We ran r2SCAN on the (011) surface of LiSrLa3ZnSb2O12 (P1) and found that its surface energy per unit area is 1.10 J/m².